Sr2MnTcO6 [I4/mmm] by r²SCAN+U => unit cell volume (20 atoms) 242.8 Å³
RbKPb2I6 [P4/mmm, No. 123] by PBEsol => unit cell volume 488.0 Å³, number of formula units Z 1, volume per atom 48.80 Å³
VPb [P213] by r2SCAN => unit cell volume 153.6 Å³, number of atoms in the cell 8, volume per atom 19.20 Å³
PrLuO3 [Pnma] by r2SCAN => unit cell volume (20 atoms) 290.0 Å³, volume per atom 14.50 Å³
ordered Zn0.5Cd0.5Se0.75Te0.25 [Pm, No. 6] by PBEsol => unit cell volume 212.3 Å³, number of atoms in the cell 8
PtIrGeSi [Pm, No. 6] by PET-OMAD-S (machine-learned potential) => unit cell volume 120.7 Å³, number of atoms in the cell 8, volume per atom 15.09 Å³
HfZrSe2Te2 [P2/m, No. 10] by LDA => unit cell volume 153.8 Å³, number of formula units Z 1
Li2La [Fd-3m, No. 227] by PBEsol => unit cell volume 606.7 Å³, number of formula units Z 8
K2Te [Fm-3m] by PBEsol => unit cell volume 527.3 Å³, number of formula units Z 4
EuOs4B4 [P4_2/n, No. 86] by PBE+U => unit cell volume (Z = 2) 233.6 Å³, volume per atom 12.98 Å³
RbKMgO2 [I4mm, No. 107] by LDA => unit cell volume (Z = 2) 206.3 Å³
MnGeAs2 [I-42d] by B3LYP => unit cell volume (Z = 4) 399.2 Å³